First-principles data

1. KZnUTe₃ (potassium zinc uranium telluride) (space group P2₁/m): r2SCAN+rVV10 net magnetization 0.50 μB per atom
2. TiTaMo₂O₆ (titanium tantalum molybdenum oxide) (space group R3): DFT (LDA) (remark: doubtful: it includes the strain energy of another functional's geometry) formation energy from the elements -2.61 eV atom⁻¹
3. amorphous SiO₂/HfO₂ gate stack with 75% Ga–25% Mg oxide dipole layer: DFT-r2SCAN (remark: a learned potential made the glass) threshold voltage shift 0.044 V, change in thickness on adding the layer 1.93 Å, energy per cation relative to the crystalline oxide 0.225 eV
4. ordered Hg₀.₂₅Cd₀.₇₅Te (space group P4̄m2): r2SCAN and r2SCAN+rVV10 largest component of the Pockels tensor 10.3 pm/V, largest product of the cubed refractive index and the Pockels coefficient 266 pm/V, largest n³r divided by the dielectric constant along the field 20.4 pm/V
5. Cs₃LiIrO₄ (cesium lithium iridium oxide) (space group C2/c): DFT-r2SCAN Cs 5p orbital occupancy per atom 5.9, centroid of the occupied Cs 5p PDOS (E_VBM = 0) -8.83 eV, Ir 5d orbital occupancy per atom 6.7, centroid of the occupied Ir 5d PDOS (E_VBM = 0) -3.65 eV, O 2p orbital occupancy per atom 5.1, centroid of the occupied O 2p PDOS (E_VBM = 0) -2.88 eV
6. Na₄Sn₃F₁₀ (sodium tin fluoride) (space group C2/c): DFT-r2SCAN E_hull 0.0 meV per atom, cohesive energy (E_coh) 4.05 eV atom⁻¹, D_calc 3.62 g/cm3, ΔE_f with SOC -2.696 eV atom⁻¹; vs measured: density = 3.42 g/cm³ (single crystal, X-ray diffraction)
7. ordered K₀.₅Na₁.₅PtH₂ (space group P4̄m2): DFT-PBEsol formation energy from the elements -0.23 eV atom⁻¹
8. CrSbI₆ (space group C2): r2SCAN+U+rVV10 magnetic polarization J 0.11 T
9. intermetallic V₆WRh (space group Cmmm): DFT-r2SCAN worst-axis resistivity scaling figure of merit ρ_0 × λ 9.27 ×10⁻¹⁶ Ω m²
10. Sr3Pt2Sn4 (space group C2/m): DFT-r2SCAN average interband contribution to Im(ε) in the 800–2500 nm range 19
11. InGa₃P₃Bi (space group R3m): DFT-PBEsol mean atomic volume 24.1 Å³ per atom
12. HfNb₄Sb₄ (hafnium niobium antimonide) (space group I4/m): DFT-r2SCAN mean atomic volume 21.9 Å³ per atom
13. Ba₃In₂P₄ (barium indium phosphide) (space group C2/c), point defect V_Ba, at (0, 0.1, 0.25) on a 4e lattice site: DFT-HSE06 (+4/+2) defect level above the top of the valence band 0.25 eV, (+4/+2) defect level below the bottom of the conduction band 1.57 eV, (+2/0) defect level above the top of the valence band 0.32 eV, (+2/0) defect level below the bottom of the conduction band 1.50 eV, (0/-2) defect level above the top of the valence band 0.45 eV, (0/-2) defect level below the bottom of the conduction band 1.37 eV
14. C₁₂H₁₄Cl₂N₂Pd (space group P1̄): r2SCAN+rVV10 formation energy from the elements -0.15 eV atom⁻¹
15. ZnBeS₂ (zinc beryllium sulfide) (space group P3m1): DFT-r2SCAN effective mass of conduction electrons within the a–b plane 0.47 m0, electron effective mass along c 0.69 m0
16. Li₄CuNBrCl (space group Imm2), (010) biaxial strain, ε_∥ = +1%, ε_⊥ = 0: GW (G0W0 from r2SCAN) computed E_g^dir 2.228 eV
17. BiN2F5 (space group Immm), +1.2% shear strain between [010] and [100]: HSE06+D3(BJ) lowest optical phonon frequency at Γ (imaginary shown as negative) 37.67 cm^-1
18. intermetallic ScRhGa (space group P6̄2m): DFT-r2SCAN average Bader volume of Sc 10.8 Å^3, average Bader volume of Rh 22.9 Å^3, average Bader volume of Ga 16.6 Å^3
19. intermetallic NbV₅Fe₆ (space group Cmmm): DFT-r2SCAN Nb-4d N(E_F) per eV per Nb atom 1.06, V-3d N(E_F) per eV per V atom 0.88, Fe-3d N(E_F) per eV per Fe atom 0.49
20. Zr₈C₃N₃S₂ (space group P3̄m1): DFT-r2SCAN ε′(633 nm) -5.6, imaginary relative permittivity (2nk) at 633 nm 17
21. Ta₂B/F-terminated diamond(111): r2SCAN with HSE06 band edges (remark: this method failed its lab check) n-type Schottky barrier height 0.26 eV, p-type Schottky barrier height 5.04 eV
22. magnesium chromate(VI) (space group Cmcm), point defect Li_Mg, host decomposition products as atomic reservoirs: r2SCAN with HSE06 band edges (remark: further charges may be stable) midgap formation energy 1.49 eV
23. Hf₃Te₂(001)/Ru₂Si(010) interface: r2SCAN+rVV10 work of separation (WoS) 1.04 J/m2, d_min (film–substrate) 2.65 Å, contact potential across the interface -0.859 eV
24. C₁₈H₁₆N₂O₂ (space group P1̄): r2SCAN+rVV10 effective mass m_n* for electrons 17° away from the c axis 11 m0, conduction-band effective mass 18° off the bc-plane normal 24 m0, effective electron mass at 6° to the b* axis 42 m0